First-principles data

Task: estimate the DFT (r2SCAN) result for the Mg-W-Ir compound MgWIr₂ (space group Fm3̄m).
Answer: ΔHf -0.12 eV/atom

Task: estimate the DFT (r2SCAN) result for cesium oxotetrafluorovanadate(V) (space group Pnma).
Answer: distance to the convex hull 0.0 meV atom⁻¹, cohesive energy (E_coh) 4.75 eV/atom and density ρ 3.77 g cm⁻³

Q: What does r2SCAN with HSE06 band edges give for O vacancy in BaZnP2O7 (space group P-1) (site 2i at 0.07 0.89 0.3)?
A: The transition level ε(0/2+) measured from the VBM is 2.97 eV, the transition level ε(0/2+) measured down from the CBM is 3.54 eV, the transition level ε(-/0) measured from the VBM is 6.18 eV, the transition level ε(-/0) measured down from the CBM is 0.33 eV, the transition level ε(2-/-) measured from the VBM is 6.31 eV and the transition level ε(2-/-) measured down from the CBM is 0.19 eV.

Task: estimate the DFT (r2SCAN) result for the Rh-Pd-Pt compound RhPd₂Pt (space group P6₃/mmc).
Answer: density of states at the Fermi level 1.25 per eV per atom

Task: estimate the DFT (r2SCAN) result for the Si 2p core level of yttrium molybdenum silicide (Y₂Mo₃Si₄) (space group P2₁/c) (reference: silicon, in space group 227).
Answer: EB referred to the Fermi level 98.66 eV, ΔBE -0.13 eV, initial-state component of the XPS chemical shift 0.13 eV and final-state contribution to the core-level shift -0.26 eV

Q: What does r2SCAN+rVV10 give for titanium palladium phosphide (TiPdP) (space group P6̄2m)?
A: The ΔHf is -0.99 eV/atom.

Q: What does r2SCAN+rVV10 with HSE06 band edges give for selenium on the arsenic site (Se_As) in Ag1 As1 Ga2 Se2 (space group I4̄m2)?
A: The transition level ε(0/+) measured from the VBM is 0.90 eV and the transition level ε(0/+) measured down from the CBM is 0.01 eV.

Q: What does DFT (r2SCAN) give for Hf4Bi2SbP (space group P-3m1)?
A: The number of electrons in occupied 5d states per Hf atom is 3.2, the occupied Hf 5d band center relative to the Fermi level is -2.84 eV, the number of electrons in occupied 6s states per Bi atom is 1.6, the occupied Bi 6s band center relative to the Fermi level is -11.53 eV, the number of electrons in occupied 6p states per Bi atom is 3.6 and the occupied Bi 6p band center relative to the Fermi level is -3.14 eV.